With r2SCAN+rVV10, we obtain for GeTe₂ (space group No. 14) an exfoliation energy of 17.4 meV/Å².